Calculated properties

With r²SCAN, we obtain for Ra4ZrRu3O12 [R-3m] a unit cell volume (hexagonal axes, Z = 3) of 879.0 Å³. Calculations on rubidium manganese trichloride (RbMnCl3) [Imma] with r2SCAN+U yield a unit cell volume of 674.6 Å³ and a number of formula units Z of 4. With HSE, we obtain for Pd2AgCu3 [P4/mmm] a cell volume (6 atoms) of 83.54 Å³. Calculations on Ba2 Ir3 Pt1 [R-3m] with GGA-PBEsol yield a volume of the conventional unit cell (hexagonal axes, Z = 3) of 357.1 Å³. With MS0, we obtain for Cl2 Cs1 Hf1 I4 Rb1 [Cm] a unit cell volume of 736.4 Å³, a number of atoms in the cell of 18 and a volume per atom of 40.91 Å³. With GGA-PBEsol, we obtain for Sc2AuGa3 [P3m1] a volume of the conventional unit cell of 107.0 Å³ and a number of formula units Z of 1. With r²SCAN, we obtain for arsenic(V) oxide (As2O5) [Pnma] a volume of the unit cell (Z = 4) of 321.7 Å³. Calculations on ordered Ba0.5Ca0.5ZrO3 [P4/mmm] with LDA yield a cell volume of 138.9 Å³ and a number of atoms in the cell of 10. Calculations on paraelectric barium aluminate with MS2 yield a conventional cell volume of 207.8 Å³, a number of atoms in the cell of 14 and a volume per atom of 14.84 Å³. Calculations on Ge1 Mo2 [P-31m] with r²SCAN yield a unit-cell volume (Z = 3) of 167.6 Å³ and a volume per atom of 18.62 Å³. Calculations on fcc cobalt with GGA-PBE yield a unit-cell volume of 44.10 Å³, a number of atoms in the cell of 4 and a volume per atom of 11.02 Å³. Calculations on La1 Pt3 [Pm-3m] with SG4 yield a cell volume V (4 atoms) of 72.01 Å³.